DFT results

BaRhInSn (R3m, No. 160), Sn-119 Moessbauer spectrometry; r2SCAN; isomer shift (IS) at the Sn site relative to CaSnO3 or SnO2: 1.89 mm/s; quadrupole splitting ΔE_Q of Sn: -1.18 mm/s; EFG V_zz (Sn): 14.2 ×10²¹ V/m²; η_Q(Sn): 0.00
Ta4NbSn (C2/m, No. 12), Sn-119 Moessbauer spectrometry; r2SCAN; isomer shift (IS) at the Sn site relative to CaSnO3 or SnO2: 1.39 mm/s; quadrupole splitting ΔE_Q of Sn: 0.29 mm/s; EFG V_zz (Sn): -3.39 ×10²¹ V/m²; η_Q(Sn): 0.41
Zn2Ga5Sn (Immm), 119Sn Mössbauer spectrum; r2SCAN; isomer shift (IS) at the Sn site relative to CaSnO3 or SnO2: 2.92 mm/s; quadrupole splitting ΔE_Q of Sn: -0.19 mm/s; EFG V_zz (Sn): 2.18 ×10²¹ V/m²; η_Q(Sn): 0.64
Cu2GaSnTe4 (I-42m, No. 121), Sn-119 Moessbauer spectrometry; r2SCAN+rVV10; isomer shift (IS) at the Sn site relative to CaSnO3 or SnO2: 3.03 mm/s; quadrupole splitting ΔE_Q of Sn: -0.08 mm/s; EFG V_zz (Sn): 0.94 ×10²¹ V/m²; η_Q(Sn): 0.00
K2SnF6 (dipotassium hexafluorostannate) (P-3m1, No. 164), Sn-119 Moessbauer spectrometry; r2SCAN; isomer shift (IS) at the Sn site relative to CaSnO3 or SnO2: -0.24 mm/s; quadrupole splitting ΔE_Q of Sn: -0.31 mm/s; EFG V_zz (Sn): 3.72 ×10²¹ V/m²; η_Q(Sn): 0.00
YbSnI4 (P2/m, No. 10), Sn-119 Moessbauer spectrometry; r2SCAN+rVV10; isomer shift (IS) at the Sn site relative to CaSnO3 or SnO2: 4.05 mm/s; quadrupole splitting ΔE_Q of Sn: -0.09 mm/s; EFG V_zz (Sn): 1.06 ×10²¹ V/m²; η_Q(Sn): 0.57
BaIn4Sn2 (P42/mnm), 119Sn Mössbauer spectrum; r2SCAN; isomer shift (IS) at the Sn site relative to CaSnO3 or SnO2: 2.34 mm/s; quadrupole splitting ΔE_Q of Sn: 1.14 mm/s; EFG V_zz (Sn): -13.7 ×10²¹ V/m²; η_Q(Sn): 0.02
CaHgSn (P6_3/mmc, No. 194), Sn-119 Moessbauer spectrometry; r2SCAN; isomer shift (IS) at the Sn site relative to CaSnO3 or SnO2: 1.84 mm/s; quadrupole splitting ΔE_Q of Sn: 1.19 mm/s; EFG V_zz (Sn): -14.3 ×10²¹ V/m²; η_Q(Sn): 0.00
Ba2AuSnSe5 (Cmc21), 119Sn Mössbauer spectrum; r2SCAN+rVV10; isomer shift (IS) at the Sn site relative to CaSnO3 or SnO2: 1.52 mm/s; quadrupole splitting ΔE_Q of Sn: 0.51 mm/s; EFG V_zz (Sn): -6.07 ×10²¹ V/m²; η_Q(Sn): 0.34
Ba8SnGe2 (C2/m, No. 12), Sn-119 Moessbauer spectrometry; r2SCAN; isomer shift (IS) at the Sn site relative to CaSnO3 or SnO2: 2.04 mm/s
Al2SnOCl6 (P2_1/c, No. 14), Sn-119 Moessbauer spectrometry; r2SCAN+rVV10; isomer shift (IS) at the Sn site relative to CaSnO3 or SnO2: 4.05 mm/s; quadrupole splitting ΔE_Q of Sn: 1.03 mm/s; EFG V_zz (Sn): -12.0 ×10²¹ V/m²; η_Q(Sn): 0.46
ordered IrSn0.25Si0.75 (Pm, No. 6), Sn-119 Moessbauer spectrometry; r2SCAN; isomer shift (IS) at the Sn site relative to CaSnO3 or SnO2: 1.51 mm/s; quadrupole splitting ΔE_Q of Sn: 1.02 mm/s; EFG V_zz (Sn): -12.1 ×10²¹ V/m²; η_Q(Sn): 0.35
FeSn(BO3)2 (P-1, No. 2), Sn-119 Moessbauer spectrometry; r2SCAN; isomer shift (IS) at the Sn site relative to CaSnO3 or SnO2: 0.06 mm/s; quadrupole splitting ΔE_Q of Sn: 0.21 mm/s; EFG V_zz (Sn): -2.54 ×10²¹ V/m²; η_Q(Sn): 0.29
Co2TiSn (P63/mmc), 119Sn Mössbauer spectrum; r2SCAN; isomer shift (IS) at the Sn site relative to CaSnO3 or SnO2: 1.20 mm/s; quadrupole splitting ΔE_Q of Sn: 0.21 mm/s; EFG V_zz (Sn): -2.59 ×10²¹ V/m²; η_Q(Sn): 0.00
Au2In2Sn (Cmcm), 119Sn Mössbauer spectrum; r2SCAN; isomer shift (IS) at the Sn site relative to CaSnO3 or SnO2: 2.46 mm/s; quadrupole splitting ΔE_Q of Sn: -0.21 mm/s; EFG V_zz (Sn): 2.39 ×10²¹ V/m²; η_Q(Sn): 0.46